DFT results

Au2InSn4 intermetallic in R-3m, rhombohedral
functional: PET-OMAD-S (machine-learned potential)
cell volume (hexagonal axes): 528.1 Å³
number of atoms in the cell: 21